compound, space group, functional, result
Sr3TiNb2O9, P-3m1, r2SCAN+U, E_hull 2 meV per atom; DOS at EF 0.24 per eV per atom; band value of the electronic specific heat coefficient 8.4 mJ/(mol K²); density 5.55 g cm⁻³
Ca4PtAu3, Pmm2, DFT-r2SCAN, E_hull 4 meV per atom; crystal binding energy relative to isolated atoms 3.92 eV atom⁻¹; DOS at EF 0.41 per eV per atom; band value of the electronic specific heat coefficient 7.76 mJ/(mol K²); density 7.99 g cm⁻³; formation energy per atom including spin-orbit coupling -0.875 eV atom⁻¹
LaCo4Si4, I4/m, DFT-r2SCAN, E_hull 72 meV per atom; crystal binding energy relative to isolated atoms 5.12 eV atom⁻¹; DOS at EF 0.28 per eV per atom; band value of the electronic specific heat coefficient 5.94 mJ/(mol K²); density 6.31 g cm⁻³
TaTe2Br2, C2/m, r2SCAN+rVV10, E_hull 87 meV per atom; crystal binding energy relative to isolated atoms 3.85 eV atom⁻¹; DOS at EF 0.11 per eV per atom; band value of the electronic specific heat coefficient 1.35 mJ/(mol K²); density 6.80 g cm⁻³; formation energy per atom including spin-orbit coupling -0.580 eV atom⁻¹
Ag2Au7, P-62m, DFT-r2SCAN, E_hull 42 meV per atom; crystal binding energy relative to isolated atoms 3.31 eV atom⁻¹; DOS at EF 0.25 per eV per atom; band value of the electronic specific heat coefficient 5.40 mJ/(mol K²); density 16.7 g cm⁻³; formation energy per atom including spin-orbit coupling -0.008 eV atom⁻¹
MoRh6In, P4/mmm, DFT-r2SCAN, E_hull 0.0 meV per atom; crystal binding energy relative to isolated atoms 5.35 eV atom⁻¹; DOS at EF 0.67 per eV per atom; band value of the electronic specific heat coefficient 12.64 mJ/(mol K²); density 11.81 g cm⁻³
SrTiSb2, R-3m, r2SCAN+rVV10, E_hull 58 meV per atom; crystal binding energy relative to isolated atoms 3.92 eV atom⁻¹; DOS at EF 0.28 per eV per atom; band value of the electronic specific heat coefficient 2.68 mJ/(mol K²); density 5.62 g cm⁻³; formation energy per atom including spin-orbit coupling -0.815 eV atom⁻¹
La2PtGa2, C2/m, DFT-r2SCAN, E_hull 78 meV per atom; crystal binding energy relative to isolated atoms 4.77 eV atom⁻¹; DOS at EF 0.72 per eV per atom; band value of the electronic specific heat coefficient 8.45 mJ/(mol K²); density 8.10 g cm⁻³; formation energy per atom including spin-orbit coupling -0.917 eV atom⁻¹
TiV3Zn2C2, P3m1, DFT-r2SCAN, E_hull 45 meV per atom; crystal binding energy relative to isolated atoms 5.07 eV atom⁻¹; DOS at EF 0.65 per eV per atom; band value of the electronic specific heat coefficient 12.24 mJ/(mol K²); density 6.03 g cm⁻³
CeGd3N4, P2/c, DFT-r2SCAN, E_hull 2 meV per atom; crystal binding energy relative to isolated atoms 6.16 eV atom⁻¹; DOS at EF 0.37 per eV per atom; band value of the electronic specific heat coefficient 7.04 mJ/(mol K²); density 8.89 g cm⁻³
Ce5NdN6, C2/m, DFT-r2SCAN, E_hull 2 meV per atom; DOS at EF 0.87 per eV per atom; band value of the electronic specific heat coefficient 24.7 mJ/(mol K²); density 7.81 g cm⁻³; net moment μ_net not counting the neodymium 4f electrons 3.25 μB per formula unit
ZrTiZn17, R3m, DFT-r2SCAN, E_hull 25 meV per atom; crystal binding energy relative to isolated atoms 1.99 eV atom⁻¹; DOS at EF 0.30 per eV per atom; band value of the electronic specific heat coefficient 13.3 mJ/(mol K²); density 7.50 g cm⁻³
AgSe6Br2, P-1, r2SCAN+rVV10, E_hull 15 meV per atom; crystal binding energy relative to isolated atoms 2.59 eV atom⁻¹; DOS at EF 0.14 per eV per atom; band value of the electronic specific heat coefficient 2.97 mJ/(mol K²); density 5.13 g cm⁻³
Fe5Co3, P4/mmm, DFT-r2SCAN, E_hull 0.0 meV per atom; crystal binding energy relative to isolated atoms 4.87 eV atom⁻¹; DOS at EF 0.28 per eV per atom; band value of the electronic specific heat coefficient 5.36 mJ/(mol K²); density 8.29 g cm⁻³
Sc3Fe7Ga2, R-3m, DFT-r2SCAN, E_hull 46 meV per atom; crystal binding energy relative to isolated atoms 4.43 eV atom⁻¹; DOS at EF 0.57 per eV per atom; band value of the electronic specific heat coefficient 16.0 mJ/(mol K²); density 6.28 g cm⁻³
Sr2IrCuIn4, Amm2, DFT-r2SCAN, E_hull 38 meV per atom; crystal binding energy relative to isolated atoms 3.48 eV atom⁻¹; DOS at EF 0.45 per eV per atom; band value of the electronic specific heat coefficient 8.48 mJ/(mol K²); density 7.61 g cm⁻³; formation energy per atom including spin-orbit coupling -0.454 eV atom⁻¹
Fe15GaAl4, P4/mmm, DFT-r2SCAN, E_hull 10 meV per atom; crystal binding energy relative to isolated atoms 4.52 eV atom⁻¹; DOS at EF 0.39 per eV per atom; band value of the electronic specific heat coefficient 18.2 mJ/(mol K²); density 6.98 g cm⁻³
ordered Ti2In0.5Al0.5, C2/m, DFT-r2SCAN, E_hull 39 meV per atom; crystal binding energy relative to isolated atoms 4.37 eV atom⁻¹; DOS at EF 0.44 per eV per atom; band value of the electronic specific heat coefficient 3.12 mJ/(mol K²); density 5.25 g cm⁻³
Sc5Ru6Sn, Cmmm, DFT-r2SCAN, E_hull 8 meV per atom; crystal binding energy relative to isolated atoms 5.65 eV atom⁻¹; DOS at EF 0.73 per eV per atom; band value of the electronic specific heat coefficient 20.8 mJ/(mol K²); density 8.08 g cm⁻³; formation energy per atom including spin-orbit coupling -0.547 eV atom⁻¹
CaMnRhAs2, I-4m2, DFT-r2SCAN, E_hull 97 meV per atom; crystal binding energy relative to isolated atoms 4.10 eV atom⁻¹; DOS at EF 0.41 per eV per atom; band value of the electronic specific heat coefficient 4.80 mJ/(mol K²); density 6.17 g cm⁻³
La3Zr2TaN6, C2/m, DFT-r2SCAN, E_hull 33 meV per atom; crystal binding energy relative to isolated atoms 6.63 eV atom⁻¹; DOS at EF 0.30 per eV per atom; band value of the electronic specific heat coefficient 8.5 mJ/(mol K²); density 8.44 g cm⁻³; formation energy per atom including spin-orbit coupling -1.643 eV atom⁻¹
Sc2Co2Zn, Immm, DFT-r2SCAN, E_hull 75 meV per atom; crystal binding energy relative to isolated atoms 4.06 eV atom⁻¹; DOS at EF 0.57 per eV per atom; band value of the electronic specific heat coefficient 6.70 mJ/(mol K²); density 5.82 g cm⁻³
Sc5HfIn2, Pbam, DFT-r2SCAN, E_hull 63 meV per atom; crystal binding energy relative to isolated atoms 4.22 eV atom⁻¹; DOS at EF 0.69 per eV per atom; band value of the electronic specific heat coefficient 12.96 mJ/(mol K²); density 5.74 g cm⁻³; formation energy per atom including spin-orbit coupling -0.309 eV atom⁻¹
NiRhSn, P4/nmm, DFT-r2SCAN, E_hull 128 meV per atom; crystal binding energy relative to isolated atoms 4.65 eV atom⁻¹; DOS at EF 0.75 per eV per atom; band value of the electronic specific heat coefficient 5.34 mJ/(mol K²); density 10.15 g cm⁻³; formation energy per atom including spin-orbit coupling -0.195 eV atom⁻¹